BiCrGeO6 (P42nm) (at 600 K) was studied in r²SCAN+U, where its cubic anharmonicity of the forces at classical thermal amplitudes as a percentage of the harmonic term equals 18, its percent of heat-carrying phonon scattering due to four-phonon processes equals 7 and its percentage contribution of tunneling to thermal conductivity equals 7.